Crystal & Symmetry & System & Theory & Remark & Result \\
\hline
W on Cd2SeTe(001) & - & - & r²SCAN with HSE06 band edges & this method failed a lab check: a barrier's change between two contacts on one III–V crystal; this method failed a lab check: a barrier's change between two nitrides or other such compounds on Si or Ge & E$_{F}$ − E$_{v}$ at the interface 0.76 eV \\
IrCr & No. 123 & (1 0 1) face, 4.3-Å-thick slab & HSE06 hybrid DFT & - & electronic DOS in a window of about ±0.2 eV centered on the Fermi energy 0.667 states/eV per atom \\
MgPd14Sn & P4/mmm & - & r2SCAN meta-GGA & - & density 11.11 g/cm³; energy relative to the most stable decomposition products 12 meV/atom; atomization energy per atom 4.15 eV per atom; N(E$_{F}$) 1.06 per eV per atom \\
TaNd$_{3}$O$_{7}$ & No. 20 & 600 K & r2SCAN meta-GGA & - & frequency at 50% cumulative lattice thermal conductivity for 100 nm grains 59 cm-1; frequency at 90% cumulative lattice thermal conductivity for 100 nm grains 281 cm-1 \\
Cu$_{3}$K$_{3}$P$_{2}$ & No. 166 & hole transport & r²SCAN+SOC & The undoped crystal's own electrons and holes change the coefficient by 10 μV/K or more up to 10¹⁸ per cm³ at 900 K, and the second set's often at heavier doping and lower temperature too. Those values hang on the gap, and on giving electrons and holes the same relaxation time. r2SCAN usually makes a gap too narrow. HSE06 gives these bands a gap of 2.08 eV & Seebeck coefficient α for a doping density of 1e+18/cm³ at 300 K 618 uV/K; Seebeck coefficient α for a doping density of 1e+19/cm³ at 300 K 421 uV/K; Seebeck coefficient α for a doping density of 1e+20/cm³ at 300 K 236 uV/K; Seebeck coefficient α for a doping density of 1e+21/cm³ at 300 K 108 uV/K \\
Ti$_{7}$HfN$_{8}$ & No. 225 & (1 1 0) face, Ti$_{4}$N$_{4}$ termination above HfTi$_{3}$N$_{4}$ & r2SCAN meta-GGA & - & work function Φ 3.04 eV \\
MoW$_{2}$ & No. 63 & +1.6% (001) biaxial strain & CHGNet 0.3.0 (machine-learned potential) & - & strain energy 6.343 meV/atom; half-trace of the in-plane stress tensor (compression negative) 3.994 GPa \\
CuLi$_{5}$O$_{2}$Te & No. 123 & - & MACE-MPA-0 (machine-learned potential) & - & ΔH$_{f}$ -1.38 eV per atom \\
WNi2 & Cmcm & +1% biaxial strain in the (001) plane & r2SCAN meta-GGA & - & longest W bond length in the first coordination shell 2.630 Å; out-of-plane strain ε$_{⊥}$ for the (001) orientation -0.665 % \\
PtLa$_{2}$BaO$_{5}$ & No. 127 & (1 0 1) face, La termination above 2 O, from the bulk band edges & HSE06 hybrid DFT & - & E$_{vac}$ − E$_{CBM}$ 0.82 eV \\
Cr$_{7}$Ge & No. 200 & +1% (111) biaxial strain & r2SCAN meta-GGA & - & atomic volume 11.8 Å³/atom \\
PuHgPbBr$_{6}$ & No. 149 & - & r²SCAN+rVV10 & - & net magnetization 0.00 μ_B/atom \\
Al$_{4}$AuPt$_{5}$Ca$_{2}$ & No. 65 & - & DFT (PBEsol) & - & softest optical mode frequency at q = 0 (negative if unstable) 23.01 cm-1 \\
C$_{6}$H$_{8}$CoO$_{4}$ & No. 13 & - & r²SCAN+rVV10 & - & zz component of the Co electric-field-gradient tensor in its principal axis system 3.75 ×10²¹ V/m²; (V$_{xx}$ − V$_{yy}$)/V$_{zz}$ at the Co site 0.48; unsigned quadrupole coupling constant (QCC) of Co 38.1 MHz; highest pure quadrupole resonance frequency of cobalt 7.97 MHz \\
C6H6N2O3 & P-1 & - & r²SCAN+rVV10 & - & shear modulus 7.6 GPa; E 20.0 GPa; Poisson ratio 0.31; density 1.61 g/cm³; modulus of hydrostatic compression 15.0 GPa; universal anisotropy factor A$_{U}$ 14 \\
SrAu2SiTe4(001) & I222, orthorhombic & terminated by 2 Te over SrAu2Si & r²SCAN+rVV10 & - & isotropic part of the surface stress tensor (positive for tension) 0.6 N/m \\